Task: estimate the hybrid DFT (HSE06) result for CoMnN2 (I-42d).
Answer: calculated VBM–CBM gap 0.00 eV

Task: estimate the hybrid DFT (HSE06) result for CsLu<sub>5</sub>Se<sub>8</sub> (C2/m).
Answer: calculated VBM–CBM gap 2.37 eV

Q: What does hybrid DFT (HSE06) give for Rb<sub>3</sub>La<sub>2</sub>PuO<sub>6</sub> (C2/m)?
A: The calculated VBM–CBM gap is 2.38 eV.

Q: What does N12-SX give for 2H-tin disulfide (P-3m1) (at 3 GPa)?
A: The calculated VBM–CBM gap is 2.10 eV.
In experiments on SnS2 (P-3m1), the band gap is 2.28 eV (single crystal, p-type, halogen-free vapor transport, 5% excess sulfur).

Task: estimate the hybrid DFT (HSE06) result for Tl<sub>3</sub>YbS<sub>3</sub> (P2<sub>1</sub>/m).
Answer: calculated VBM–CBM gap 1.49 eV

Task: estimate the r2SCAN+rVV10 result for YRhBi<sub>2</sub> (P4/nmm).
Answer: calculated VBM–CBM gap 0.00 eV

Task: estimate the hybrid DFT (HSE06) result for Cs<sub>3</sub>KMn<sub>2</sub>Br<sub>8</sub> (P-3m1).
Answer: calculated VBM–CBM gap 4.85 eV

Q: What does DFT (r2SCAN) give for HfCr<sub>2</sub>Pt<sub>9</sub> (P4/mmm)?
A: The calculated VBM–CBM gap is 0.00 eV.

Task: estimate the r2SCAN with spin-orbit coupling result for tetragonal CsAuI3 perovskite (I4/mmm) (on the r2SCAN+rVV10 structure).
Answer: calculated VBM–CBM gap 0.50 eV
In the lab, CsAuI3 (I4/mmm) shows a band gap of 1.31 eV.

Task: estimate the hybrid DFT (HSE06) result for Sr<sub>4</sub>Y<sub>2</sub>Fe<sub>6</sub>O<sub>15</sub> (Fmm2).
Answer: calculated VBM–CBM gap 1.44 eV

Q: What does DFT (r2SCAN) give for CuHg<sub>2</sub>AlTe<sub>4</sub> (Pmn2<sub>1</sub>)?
A: The calculated VBM–CBM gap is 0.48 eV.

Task: estimate the hybrid DFT (HSE06) result for LiPa<sub>8</sub>S<sub>17</sub> (C2/m).
Answer: calculated VBM–CBM gap 0.33 eV

Q: What does LMBJ give for magnesium boron nitride (Mg<sub>3</sub>BN<sub>3</sub>) (P4/mmm) (at 10 GPa)?
A: The calculated VBM–CBM gap is 1.12 eV.

Task: estimate the hybrid DFT (HSE06) result for Tl<sub>3</sub>ScNp<sub>2</sub>Te<sub>6</sub> (C2/m).
Answer: calculated VBM–CBM gap 1.04 eV

Task: estimate the HSEsol result for Fe<sub>3</sub>CoMn<sub>2</sub> (C2/m).
Answer: calculated VBM–CBM gap 0.00 eV

Q: What does hybrid DFT (HSE06) give for Na<sub>2</sub>MnRh<sub>2</sub>Se<sub>6</sub> (C2/m)?
A: The calculated VBM–CBM gap is 0.76 eV.